First-principles data

According to r2SCAN+rVV10, PdNi₂Fe₂As₄ in Cm has a unit cell volume (144 atoms) of 2184 Å³ and a volume per atom of 15.17 Å³.

According to DFT-PBEsol, Ag₂RhBa in R3m has a cell volume V (hexagonal axes) of 297.4 Å³ and a number of atoms in the cell of 12.

According to LAK, aluminate sodalite WAl₆Ca₄O₁₆ in I4̄3m has a unit cell volume (54 atoms) of 825.7 Å³.

According to r2SCAN+rVV10, Sn7TeBr12 in R-3 has a cell volume V (hexagonal axes) of 2191 Å³ and a number of atoms in the cell of 60.